crystal  symmetry  system  method  calculated bandgap energy [eV]  observed
hexagonal Zr6FeBi2  P-62m, no. 189  -  LAK  0.00  -
triclinic C5H4N2O3Te2  P-1, no. 2  -  mTASK  2.87  -
monoclinic AgTe2  C2/m, no. 12  -  r2SCAN+rVV10  0.00  -
rhombohedral CsK2InBr6  R3, no. 146  -  hybrid DFT (HSE06)  4.10  -
triclinic C9H13N5S2  P-1, no. 2  -  r2SCAN+rVV10  3.04  -
orthorhombic MgZnTe2  Pmn21, no. 31  +3% [100] uniaxial strain  DFT (r2SCAN)  2.17  -
SrHg3Ga  I4mm  -  r2SCAN+D3(BJ)  0.00  -
tetragonal GeS2 (germanium disulfide)  P42/nmc, no. 137  applied [100]–[001] shear of +1.2%  DD-RSH-CAM  2.77  unstrained GeS2 (phase not stated): band gap = 3.4 eV
CdZn3Te4  I-42m  -  DD-r2SCANH with spin-orbit coupling  1.96  -
tetragonal BeCd3Te4  I-42m, no. 121  applied [100]–[001] shear of +2.25%  LC-ωPBE  6.33  -
tetragonal Y2CuAu4Ga3  P-4m2, no. 115  -  DFT (r2SCAN)  0.00  -
trigonal TiSn3S6Te2  P3m1, no. 156  -4.5% [11-20] uniaxial strain  optB88-vdW  0.00  -